Simulation summary

According to r2SCAN with spin-orbit coupling in second variation, Fe₃Ni (P4/mmm) has a r2SCAN orbital moment on the atom with the largest magnetic moment of 0.046 μB.
At the r2SCAN+rVV10 with HSE06 band edges level, a vacant Mg site (Va_Mg) in ordered Mg₀.₂₅Hg₀.₇₅S (P4̄3m) shows a transition level ε(4+/2+) measured from the VBM of 0.49 eV, a transition level ε(4+/2+) measured down from the CBM of 0.88 eV, a transition level ε(2+/0) measured from the VBM of 0.75 eV, a transition level ε(2+/0) measured down from the CBM of 0.62 eV, a transition level ε(0/2−) measured from the VBM of 0.81 eV and a transition level ε(0/2−) measured down from the CBM of 0.56 eV.